* ZrZnAl₂ in No. 123: r2SCAN formation energy per atom -0.52 eV per atom
* FeRhCu₄ in No. 38: HSE06 formation energy per atom 0.01 eV per atom
* Ba6Pd2Au in C2/m: r²SCAN+rVV10 formation energy per atom -0.45 eV per atom
* LaPtGe2Si in I4mm: rev-vdW-DF2 formation energy per atom -0.73 eV per atom
* Fe₄PdPtB₄ in No. 83, ferromagnetic: PBEsol formation energy per atom -0.20 eV per atom
* alpha′-digallium trisulfide in No. 9: r2SCAN formation energy per atom -0.81 eV per atom [lab value: formation enthalpy -122.8 kcal/mol, or -1.065 eV/atom (298 K)]
* Ra₂UO₄ in No. 55: r²SCAN+U formation energy per atom -3.15 eV per atom
* HgZnS2 in Pmn21: r2SCAN formation energy per atom -0.58 eV per atom